1. ScPd2Al3 in P6/mmm: r²SCAN wavenumber of the lowest-lying optical phonon at the Brillouin zone centre (negative if imaginary) 45.56 cm-1
2. orthorhombic Al₄N₃As in #25: GGA-PBEsol wavenumber of the lowest-lying optical phonon at the Brillouin zone centre (negative if imaginary) 126.7 cm-1
3. tetragonal SrCo₂Pb₂ in #139, on the lattice of SrCo2Sn2: SevenNet-0 (machine-learned potential) (remark: doubtful: it relaxed to a cell whose proportions differ from the given one's by over 8%) wavenumber of the lowest-lying optical phonon at the Brillouin zone centre (negative if imaginary) -63.95 cm-1
4. tetragonal MgHg₄STe₄ in #119, -1.5% biaxial strain in the (001) plane: MACE-MPA-0 (machine-learned potential) wavenumber of the lowest-lying optical phonon at the Brillouin zone centre (negative if imaginary) 20.86 cm-1
5. TaCu2In in Fm-3m: GGA-PBEsol wavenumber of the lowest-lying optical phonon at the Brillouin zone centre (negative if imaginary) 137.3 cm-1
6. monoclinic InSbF₆ in #12, +2.25% shear strain between [100] and [010]: r²SCAN wavenumber of the lowest-lying optical phonon at the Brillouin zone centre (negative if imaginary) 49.16 cm-1, average high-frequency dielectric constant 2.594, long-wavelength index of refraction (isotropic average) 1.611
7. tetragonal PtRhB₂ in #119, at 4.5 GPa: r²SCAN wavenumber of the lowest-lying optical phonon at the Brillouin zone centre (negative if imaginary) 120.4 cm-1
8. tetragonal CoNiZn₂ in #123: r²SCAN wavenumber of the lowest-lying optical phonon at the Brillouin zone centre (negative if imaginary) 92.54 cm-1, phonon-limited basal-plane resistivity at 300 K 4.791 μΩ·cm, ρph(300 K) along c 6.462 μΩ·cm, λ 0.079, 300 K electron mean free path 24.91 nm
9. MgCd4Se2Te3 in R3m: PET-OMat-S (machine-learned potential) wavenumber of the lowest-lying optical phonon at the Brillouin zone centre (negative if imaginary) 21.72 cm-1
10. rhombohedral InGa₅B₂As₈ in #160: PET-OMat-S (machine-learned potential) wavenumber of the lowest-lying optical phonon at the Brillouin zone centre (negative if imaginary) 29.26 cm-1
11. Ga2Se2Te in R-3m, +0.5% biaxial strain in the (0001) plane: r2SCAN+rVV10 wavenumber of the lowest-lying optical phonon at the Brillouin zone centre (negative if imaginary) -51.15 cm-1
12. V4NiZn in P4/mmm: PET-OMat-S (machine-learned potential) wavenumber of the lowest-lying optical phonon at the Brillouin zone centre (negative if imaginary) 68.61 cm-1
13. monoclinic LiO₈ in #8, +1.5% shear strain between [010] and [100]: GGA-PBEsol wavenumber of the lowest-lying optical phonon at the Brillouin zone centre (negative if imaginary) 33.24 cm-1
14. tetragonal CaCdSi in #129: GGA-PBEsol wavenumber of the lowest-lying optical phonon at the Brillouin zone centre (negative if imaginary) 100.2 cm-1, phonon-limited basal-plane resistivity at 300 K 40.99 μΩ·cm, ρph(300 K) along c 79.07 μΩ·cm, λ 0.208, 300 K electron mean free path 9.801 nm
15. CaIrPd in Imma: PET-OMAD-S (machine-learned potential) wavenumber of the lowest-lying optical phonon at the Brillouin zone centre (negative if imaginary) 75.55 cm-1
16. PbSnS2 in R-3m: GGA-PBEsol wavenumber of the lowest-lying optical phonon at the Brillouin zone centre (negative if imaginary) 47.73 cm-1
17. orthorhombic AgCuGa₂ in #25: PET-OMAD-S (machine-learned potential) wavenumber of the lowest-lying optical phonon at the Brillouin zone centre (negative if imaginary) 31.87 cm-1
18. rhombohedral YCoH₆ in #166: vdW-DF2 wavenumber of the lowest-lying optical phonon at the Brillouin zone centre (negative if imaginary) 76.29 cm-1
19. BaMgTl2Cl6 in R-3, on the lattice of SrMgTl2Cl6: GAM wavenumber of the lowest-lying optical phonon at the Brillouin zone centre (negative if imaginary) 19.34 cm-1, average high-frequency dielectric constant 3.195, long-wavelength index of refraction (isotropic average) 1.787, birefringence Δn (ne − no) -0.045
20. orthorhombic Mg₂ZnGa₅ in #65: HSE06 wavenumber of the lowest-lying optical phonon at the Brillouin zone centre (negative if imaginary) 22.80 cm-1
21. tetragonal CsRbTe in #129, -1.5% biaxial strain in the (001) plane: GGA-PBEsol wavenumber of the lowest-lying optical phonon at the Brillouin zone centre (negative if imaginary) 41.05 cm-1, average high-frequency dielectric constant 3.619, long-wavelength index of refraction (isotropic average) 1.903, birefringence Δn (ne − no) 0.011
22. AlB2-type magnesium diboride in #191, +4.5% shear strain between [1-100] and [11-20]: GGA-PBEsol wavenumber of the lowest-lying optical phonon at the Brillouin zone centre (negative if imaginary) 323.6 cm-1
23. cubic PdZn₂ in #225: HSE06 wavenumber of the lowest-lying optical phonon at the Brillouin zone centre (negative if imaginary) 147.4 cm-1
24. tetragonal Ni₂AuZn₃ in #123: MACE-MPA-0 (machine-learned potential) (remark: doubtful: it relaxed to a cell whose proportions differ from the given one's by over 8%) wavenumber of the lowest-lying optical phonon at the Brillouin zone centre (negative if imaginary) 55.60 cm-1
25. tetragonal ordered InP₀.₂As₀.₈ in #119, +2.4% biaxial strain in the (001) plane: GGA-PBEsol wavenumber of the lowest-lying optical phonon at the Brillouin zone centre (negative if imaginary) 43.73 cm-1
26. orthorhombic BaLaCuSe₃ in #63, on the lattice of BaYCuSe3: r²SCAN wavenumber of the lowest-lying optical phonon at the Brillouin zone centre (negative if imaginary) 44.13 cm-1
27. orthorhombic MgCd₂S₂Se in #44, at 1 GPa: HSE06 wavenumber of the lowest-lying optical phonon at the Brillouin zone centre (negative if imaginary) 51.79 cm-1
28. cubic KPF₆ (potassium hexafluorophosphate) in #225: GGA-PBEsol wavenumber of the lowest-lying optical phonon at the Brillouin zone centre (negative if imaginary) -30.22 cm-1, average high-frequency dielectric constant 1.615, long-wavelength index of refraction (isotropic average) 1.271, birefringence Δn (ne − no) 0.000
29. rhombohedral NaTaN₂ in #166: GGA-PBEsol wavenumber of the lowest-lying optical phonon at the Brillouin zone centre (negative if imaginary) 62.60 cm-1
30. Li2BeSnS4 in I-4: GGA-PBEsol wavenumber of the lowest-lying optical phonon at the Brillouin zone centre (negative if imaginary) 116.4 cm-1, average high-frequency dielectric constant 5.297, long-wavelength index of refraction (isotropic average) 2.302, birefringence Δn (ne − no) 0.095
31. lonsdaleite germanium, +2% uniaxial strain along [1-100], other dimensions held: Tersoff (force field) wavenumber of the lowest-lying optical phonon at the Brillouin zone centre (negative if imaginary) 108.5 cm-1
32. yuanjiangite (AuSn), +2.4% biaxial strain in the (0001) plane: r²SCAN wavenumber of the lowest-lying optical phonon at the Brillouin zone centre (negative if imaginary) 37.06 cm-1